Calculated properties

- AgIrS2 (P21/m): r2SCAN+SOC (remark: The undoped crystal's own electrons and holes change the coefficient by 10 μV/K or more up to 10¹⁸ per cm³ at 900 K, and the second set's often at heavier doping and lower temperature too. Those values hang on the gap, and on giving electrons and holes the same relaxation time. r2SCAN usually makes a gap too narrow. HSE06 gives these bands a gap of 1.82 eV) undoped Seebeck coefficient with scattering by density of states (600 K) -757 μV/K, undoped Seebeck coefficient with scattering by density of states (900 K) -522 μV/K
- HfZrTiNi3PdAs4 (Pm): HSE06+SOC undoped Seebeck coefficient with scattering by density of states (300 K) 11 μV/K, undoped Seebeck coefficient with scattering by density of states (600 K) 15 μV/K, undoped Seebeck coefficient with scattering by density of states (900 K) 18 μV/K
- AsCdPSn (Cc): r2SCAN+SOC (remark: The undoped crystal's own electrons and holes change the coefficient by 10 μV/K or more up to 10¹⁸ per cm³ at 600 K and up to 10¹⁹ at 900 K, and the second set's often at heavier doping and lower temperature too. Those values, of which some even have their sign reversed, hang on the gap, and on giving electrons and holes the same relaxation time. r2SCAN usually makes a gap too narrow. HSE06 gives these bands a gap of 0.74 eV) undoped Seebeck coefficient with scattering by density of states (300 K) -629 μV/K, undoped Seebeck coefficient with scattering by density of states (600 K) -298 μV/K, undoped Seebeck coefficient with scattering by density of states (900 K) -187 μV/K
- Cu2HfTe3 (C2/m): HSE06+SOC undoped Seebeck coefficient with scattering by density of states (300 K) 605 μV/K, undoped Seebeck coefficient with scattering by density of states (600 K) 289 μV/K, undoped Seebeck coefficient with scattering by density of states (900 K) 173 μV/K
- AsSbSe3 (P21/m): r2SCAN+SOC (remark: The undoped crystal's own electrons and holes change the coefficient by 10 μV/K or more up to 10¹⁹ per cm³ at 600 K and up to 10²⁰ at 900 K, and the second set's often at heavier doping and lower temperature too. Those values, of which some even have their sign reversed, hang on the gap, and on giving electrons and holes the same relaxation time. r2SCAN usually makes a gap too narrow. HSE06 gives these bands a gap of 0.54 eV) undoped Seebeck coefficient with scattering by density of states (300 K) -540 μV/K, undoped Seebeck coefficient with scattering by density of states (600 K) -260 μV/K, undoped Seebeck coefficient with scattering by density of states (900 K) -160 μV/K
- ordered Ba0.5Ca0.5As (P-6m2): r2SCAN+SOC (remark: The undoped crystal's own electrons and holes change the coefficient by 10 μV/K or more up to 10¹⁸ per cm³ at 300 K, up to 10¹⁹ at 600 K and up to 10²⁰ at 900 K, and the second set's often at heavier doping and lower temperature too. Those values, of which some even have their sign reversed, hang on the gap, and on giving electrons and holes the same relaxation time. r2SCAN usually makes a gap too narrow. HSE06 gives these bands a gap of 0.44 eV) undoped Seebeck coefficient with scattering by density of states (300 K) -260 μV/K, undoped Seebeck coefficient with scattering by density of states (600 K) -182 μV/K, undoped Seebeck coefficient with scattering by density of states (900 K) -155 μV/K
- chalcopyrite-type GeP2Zn: r2SCAN+SOC undoped Seebeck coefficient with scattering by density of states (900 K) 183 μV/K
- S3Ti (Cmcm): HSE06+SOC undoped Seebeck coefficient with scattering by density of states (600 K) 283 μV/K, undoped Seebeck coefficient with scattering by density of states (900 K) 171 μV/K
- rock-salt NY (Fm-3m): HSE06+SOC undoped Seebeck coefficient with scattering by density of states (600 K) -642 μV/K, undoped Seebeck coefficient with scattering by density of states (900 K) -473 μV/K
- BaMg5Sb4 (P-3m1): r2SCAN+SOC (remark: The undoped crystal's own electrons and holes change the coefficient by 10 μV/K or more up to 10¹⁸ per cm³ at 600 K and up to 10¹⁹ at 900 K, and the second set's often at heavier doping and lower temperature too. Those values, of which some even have their sign reversed, hang on the gap, and on giving electrons and holes the same relaxation time. r2SCAN usually makes a gap too narrow. HSE06 gives these bands a gap of 0.65 eV) undoped Seebeck coefficient with scattering by density of states (300 K) 594 μV/K, undoped Seebeck coefficient with scattering by density of states (600 K) 179 μV/K
- Br12CoSc7 (R-3): HSE06+SOC (remark: The electrons are so heavy that they may hop rather than move in bands, which the calculation assumes) undoped Seebeck coefficient with scattering by density of states (300 K) 636 μV/K, undoped Seebeck coefficient with scattering by density of states (600 K) 363 μV/K, undoped Seebeck coefficient with scattering by density of states (900 K) 278 μV/K
- AuITe (P21/c): HSE06+SOC undoped Seebeck coefficient with scattering by density of states (600 K) 427 μV/K, undoped Seebeck coefficient with scattering by density of states (900 K) 249 μV/K